Computed values

| crystal | symmetry | functional | remark | total magnetic moment [μB/formula unit] |
|---|---|---|---|---|
| RbNaNb2O6 | R3 | r2SCAN+rVV10 | - | 0.00 |
| Sc5Ir4Ga | Cmmm | r2SCAN | - | 0.00 |
| Fe3TlS3 | P63/m | PW91 | another spin order may be lower | 6.00 |
| Y4MnGa12 | Im-3m | r2SCAN | - | 2.45 |
| UFe4C4 | I4/m | HSE06 | another spin order may be lower | 6.81 |
| C20H20MnN6O10 | P-1 | r2SCAN+rVV10 | - | 5.00 |
| Ba2RuH5 | I4mm | r2SCAN | - | 0.8 |
| LiB26N26 | P-1 | r2SCAN+D4 | the magnetic order is undecided | 1.00 |
| Hf2GeTeSe | R3m | r2SCAN+rVV10 | - | 0.00 |
| CdMnTe2 | R3m | PBE | not the ground state | 5.0 |
| Gd5AgS8 | I-4 | PBE+U | - | 7.0 |
| Zr2GeAs3 | P-4m2 | r2SCAN | - | 0.00 |
| Ag2MgSiTe4 | I-42m | r2SCANh | - | 0.00 |
| Ni9AlSi2 | P-3m1 | r2SCAN | - | 1.45 |
| Zr4N3 | C2/m | r2SCAN | - | 0.00 |
| Sr(OH)2 | Pnma | r2SCAN | - | 0.00 |
| LuGdO4 | Cm | r2SCAN | other calculations of this phase find no net moment | 7.00 |
| ScCu3 | Pmmn | r2SCAN | - | 0.00 |
| SrZnO2 | I-42d | HSE06 | - | 0.00 |
| PdHf2O6 | Pnma | HSE06 | - | 0.00 |
| Co3AgSn3 | Cm | PBEsol | another spin order may be lower | 0.95 |
| HfSeS | P3m1 | PBE | - | 0.00 |
| IrPSe | Pca21 | rev-vdW-DF2 | - | 0.00 |
| Co5In | P-62m | r2SCAN | another spin order may be lower | 8.80 |